crystal & space group & method & energy above the hull (EAH) [meV per atom] & atomisation energy per atom [eV/atom] & density [g/cm^3] & DFT+SOC formation energy [eV/atom] \\
\hline
Ge2ICl3 & C2/m & r2SCAN+rVV10 & 62 & 2.99 & 3.49 & -0.732 \\
LaTl5Po4 & C2/m & r2SCAN+rVV10 & 65 & 3.11 & 8.56 & -0.448 \\